Computed values

| formula | space group | method | calculated bandgap [eV] |
|---|---|---|---|
| Cu<sub>2</sub>CoFe<sub>3</sub>(PO<sub>4</sub>)<sub>6</sub> | #146 | r²SCAN+U | 0.34 |
| ordered ZnTe<sub>0.8</sub>Se<sub>0.2</sub> | #156 | DD-RSH-CAM with spin-orbit coupling | 1.65 |